Computed values

MgScHf2N (space group P4/mmm) / optB88-vdW / cell volume 88.91 Å³ / number of formula units Z 1
WAl2As4 (space group Cm) / r2SCAN+rVV10 / unit-cell volume 3114 Å³ / number of formula units Z 22
MgCaO2 (space group Pmmn) / PET-OMAD-S (machine-learned potential) / cell volume 91.85 Å³ / number of formula units Z 2 / volume per atom 11.48 Å³
Hf4NbC5 (space group R-3m) / DFT-r2SCAN / cell volume V (hexagonal axes) 366.6 Å³ / number of formula units Z 3
ZrAu2Al (space group Fm-3m) / N12 / unit cell volume 286.5 Å³ / number of formula units Z 4 / volume per atom 17.90 Å³
Mg3HgSe2Te2 (space group P3m1) / DFT-HSE06 / unit cell volume (8 atoms) 242.9 Å³ / volume per atom 30.37 Å³
BiGeSe4 (space group P21/c) / r2SCAN+rVV10 / conventional cell volume 715.4 Å³ / number of formula units Z 4 / volume per atom 29.81 Å³
Li2EuSiO4 (space group I-42m) / DFT-PBE / unit cell volume 182.1 Å³ / number of formula units Z 2 / volume per atom 11.38 Å³
BiAlTeO6 (space group P-31c) / DFT-r2SCAN / unit-cell volume (Z = 2) 224.1 Å³ / volume per atom 12.45 Å³
KCuZnHfSe4 (space group Ama2) / r2SCAN+rVV10 / volume of the unit cell 865.0 Å³ / number of atoms in the cell 32
RhTeBr (space group C2/m) / r2SCAN+rVV10 / cell volume 300.7 Å³ / number of formula units Z 4
MgPd3HgIn (space group P4/nmm) / DFT-r2SCAN / unit cell volume (Z = 2) 202.6 Å³
NaTaN2 (space group I-42d) / vdW-DF-C09 / unit cell volume 248.6 Å³ / number of atoms in the cell 16 / volume per atom 15.54 Å³
WMoSi4 (space group C2/m) / DFT-PBE / unit cell volume 327.2 Å³ / number of formula units Z 4
Ge2CTe6 (space group C222) / MACE-MPA-0 (machine-learned potential) / volume of the unit cell 742.1 Å³ / number of formula units Z 2
LaCoGe (space group P4/nmm) / DFT-PBE / cell volume 125.1 Å³ / number of atoms in the cell 6 / volume per atom 20.85 Å³
TaNbW2Se8 (space group Pmm2) / r2SCAN+D3(BJ) / conventional cell volume (12 atoms) 255.8 Å³
CaBi2TeSe3 (space group R3m) / DFT-r2SCAN / volume of the unit cell (hexagonal axes) 645.1 Å³ / number of formula units Z 3
GdAgGe (space group P-62m) / PET-OMat-S (machine-learned potential) / volume of the unit cell 194.2 Å³ / number of formula units Z 3
ScFeBC (space group P4/nmm) / DFT-r2SCAN / volume of the conventional unit cell (8 atoms) 87.20 Å³
RbLaOSe (space group Pmm2) / DFT-r2SCAN / cell volume 128.6 Å³ / number of formula units Z 1
CuFe2O4 (space group Cm) / DFT-r2SCAN / unit-cell volume 293.2 Å³ / number of formula units Z 4 / volume per atom 10.47 Å³
In3GaSe3S (space group P3m1) / PET-OMAD-S+D3(BJ) (machine-learned potential) / cell volume 204.9 Å³ / number of formula units Z 1 / volume per atom 25.61 Å³
Ba2Ga3Si2 (space group C2/m) / DFT-r2SCAN / cell volume 360.2 Å³ / number of atoms in the cell 14
TiPd2 (space group Immm) / DFT-r2SCAN / cell volume (Z = 2) 91.08 Å³
Ga2Al2NP3 (space group Cm) / DFT-r2SCAN / volume of the conventional unit cell 279.9 Å³ / number of formula units Z 2
ordered CdS0.25Te0.75 (space group P3m1) / vdW-DF-cx / unit cell volume (8 atoms) 254.0 Å³
alpha-GeS / PBE0 / volume of the conventional unit cell 175.6 Å³ / number of formula units Z 4
IrBiTe (space group Pca21) / DFT-PBEsol / unit cell volume 277.2 Å³ / number of formula units Z 4
τ-Zr2Ni21B6 / DFT-r2SCAN / unit cell volume (116 atoms) 1157 Å³
ordered Sn0.2Si0.8 (space group R3m) / PET-OMat-S (machine-learned potential) / unit cell volume (hexagonal axes) 695.1 Å³ / number of atoms in the cell 30 / volume per atom 23.17 Å³
K4Au4Se3S (space group Pm) / PET-MAD-S 1.6 (machine-learned potential) / volume of the conventional unit cell 392.3 Å³ / number of atoms in the cell 12